compound, symmetry, case, functional, result
Ir₅CuAl₄, "P4/mmm, tetragonal", "(110) surface, 6.3 Å thin film", DFT (PBEsol), density of states within about 0.2 eV of the Fermi energy 0.813 states/eV per atom
TaNiSi, P-6m2, -, r2SCAN+rVV10, density of states within about 0.2 eV of the Fermi energy 0.451 states/eV per atom; average electron speed at the Fermi level 2.849 10⁵ m/s
Co3Ga, I4/mmm, on the lattice of Rh3Ga, DFT (LDA), density of states within about 0.2 eV of the Fermi energy 1.866 states/eV per atom; average electron speed at the Fermi level 1.690 10⁵ m/s; spin polarization P close to the Fermi level -79.47 %; largest local magnetic moment (spin contribution) 1.605 μB
LaAgSb, P63/mmc, -, N12, density of states within about 0.2 eV of the Fermi energy 0.792 states/eV per atom
RhPd₄Zn₅, "P4/mmm, tetragonal", "(101) surface, 5.9 Å thin film", HISS, density of states within about 0.2 eV of the Fermi energy 0.260 states/eV per atom
Ba₂PtCu, "P2₁/m, monoclinic", -, OFR2, density of states within about 0.2 eV of the Fermi energy 0.615 states/eV per atom
Ba₃In₂Bi₄, "C2/m, monoclinic", "+1.5% [001] uniaxial strain, lateral dimensions fixed", DFT (PBEsol), density of states within about 0.2 eV of the Fermi energy 0.252 states/eV per atom; strain energy 0.819 meV atom⁻¹; stress along the uniaxial loading direction (positive for tension) 0.612 GPa
Ir₂Si₃, "P3̄m1, trigonal", -, HSEsol, density of states within about 0.2 eV of the Fermi energy 0.184 states/eV per atom; GH 61.39 GPa; Young's modulus (Voigt–Reuss–Hill average) 169.8 GPa; single-crystal elastic constant C11 315.3 GPa; single-crystal elastic constant C12 230.6 GPa; single-crystal elastic constant C13 186.9 GPa